Simulation summary

Task: estimate the r2SCAN+U and HSE06 result for BaMgCo2F8 in P-1.
Answer: highest polar longitudinal frequency 559 cm-1

Q: What does r2SCAN give for monoclinic Sr3Au8Ga3 intermetallic in C2/m?
A: The states at Fermi level with spin-orbit coupling is 0.36 per eV per atom.